Simulation summary

GeAsTe<sub>3</sub> [P-31m, No. 162] by r2SCAN+rVV10 → rms vibrational amplitude of germanium along a single axis at T = 298 K 0.133 Å, rms vibrational amplitude of arsenic along a single axis at T = 298 K 0.164 Å, rms vibrational amplitude of tellurium along a single axis at T = 298 K 0.138 Å
AlMoO<sub>3</sub> [P2<sub>1</sub>/m, No. 11] by r2SCAN+U → rms vibrational amplitude of aluminum along a single axis at T = 298 K 0.063 Å, rms vibrational amplitude of molybdenum along a single axis at T = 298 K 0.060 Å, rms vibrational amplitude of oxygen along a single axis at T = 298 K 0.074 Å
Cu<sub>2</sub>HgO<sub>4</sub> [I4<sub>1</sub>/a, No. 88] by DFT (r2SCAN) → rms vibrational amplitude of copper along a single axis at T = 298 K 0.071 Å, rms vibrational amplitude of mercury along a single axis at T = 298 K 0.084 Å, rms vibrational amplitude of oxygen along a single axis at T = 298 K 0.089 Å
Ca<sub>2</sub>WN<sub>3</sub> [P-1, No. 2] by DFT (r2SCAN) → rms vibrational amplitude of calcium along a single axis at T = 298 K 0.093 Å, rms vibrational amplitude of tungsten along a single axis at T = 298 K 0.069 Å, rms vibrational amplitude of nitrogen along a single axis at T = 298 K 0.103 Å
Sc<sub>6</sub>ReO<sub>12</sub> [R-3, No. 148] by DFT (r2SCAN) → rms vibrational amplitude of scandium along a single axis at T = 298 K 0.071 Å, rms vibrational amplitude of rhenium along a single axis at T = 298 K 0.053 Å, rms vibrational amplitude of oxygen along a single axis at T = 298 K 0.081 Å
enargite-type copper thiophosphate by DFT (r2SCAN) → rms vibrational amplitude of copper along a single axis at T = 298 K 0.115 Å, rms vibrational amplitude of phosphorus along a single axis at T = 298 K 0.078 Å, rms vibrational amplitude of sulfur along a single axis at T = 298 K 0.087 Å
ZnIr<sub>2</sub>Te<sub>4</sub> [Fd-3m, No. 227] by r2SCAN+rVV10 → rms vibrational amplitude of zinc along a single axis at T = 298 K 0.100 Å, rms vibrational amplitude of iridium along a single axis at T = 298 K 0.067 Å, rms vibrational amplitude of tellurium along a single axis at T = 298 K 0.073 Å
GeO2 [Pna21] by DFT (r2SCAN) → rms vibrational amplitude of germanium along a single axis at T = 298 K 0.096 Å, rms vibrational amplitude of oxygen along a single axis at T = 298 K 0.123 Å
Ba<sub>2</sub>GaSbO [P2<sub>1</sub>/m, No. 11] by r2SCAN+rVV10 → rms vibrational amplitude of barium along a single axis at T = 298 K 0.109 Å, rms vibrational amplitude of gallium along a single axis at T = 298 K 0.109 Å, rms vibrational amplitude of antimony along a single axis at T = 298 K 0.104 Å, rms vibrational amplitude of oxygen along a single axis at T = 298 K 0.114 Å
MgMn(SeO4)2 [I-4m2] by r2SCAN+U → rms vibrational amplitude of magnesium along a single axis at T = 298 K 0.110 Å, rms vibrational amplitude of manganese along a single axis at T = 298 K 0.091 Å, rms vibrational amplitude of selenium along a single axis at T = 298 K 0.080 Å, rms vibrational amplitude of oxygen along a single axis at T = 298 K 0.114 Å
Cu2HgSiTeS3 [Cm] by DFT (r2SCAN) → rms vibrational amplitude of copper along a single axis at T = 298 K 0.140 Å, rms vibrational amplitude of mercury along a single axis at T = 298 K 0.166 Å, rms vibrational amplitude of tellurium along a single axis at T = 298 K 0.108 Å, rms vibrational amplitude of sulfur along a single axis at T = 298 K 0.110 Å
Ba<sub>2</sub>GaTaO<sub>6</sub> [Fm-3m, No. 225] by DFT (r2SCAN) → rms vibrational amplitude of barium along a single axis at T = 298 K 0.069 Å, rms vibrational amplitude of gallium along a single axis at T = 298 K 0.062 Å, rms vibrational amplitude of tantalum along a single axis at T = 298 K 0.052 Å, rms vibrational amplitude of oxygen along a single axis at T = 298 K 0.075 Å
antiperovskite Sc3AlC [Pm-3m] by DFT (r2SCAN) → rms vibrational amplitude of scandium along a single axis at T = 298 K 0.074 Å, rms vibrational amplitude of aluminum along a single axis at T = 298 K 0.083 Å, rms vibrational amplitude of carbon along a single axis at T = 298 K 0.067 Å
Na<sub>3</sub>PaSn<sub>2</sub>S<sub>6</sub> [C2/m, No. 12] by DFT (r2SCAN) → rms vibrational amplitude of sodium along a single axis at T = 298 K 0.158 Å, rms vibrational amplitude of protactinium along a single axis at T = 298 K 0.089 Å, rms vibrational amplitude of tin along a single axis at T = 298 K 0.145 Å, rms vibrational amplitude of sulfur along a single axis at T = 298 K 0.120 Å
RuIrO<sub>4</sub> [I4<sub>1</sub>md, No. 109] by DFT (r2SCAN) → rms vibrational amplitude of ruthenium along a single axis at T = 298 K 0.045 Å, rms vibrational amplitude of iridium along a single axis at T = 298 K 0.043 Å, rms vibrational amplitude of oxygen along a single axis at T = 298 K 0.062 Å
YCu<sub>2</sub>Si<sub>2</sub> [I4/mmm, No. 139] by DFT (r2SCAN) → rms vibrational amplitude of yttrium along a single axis at T = 298 K 0.070 Å, rms vibrational amplitude of copper along a single axis at T = 298 K 0.082 Å, rms vibrational amplitude of silicon along a single axis at T = 298 K 0.072 Å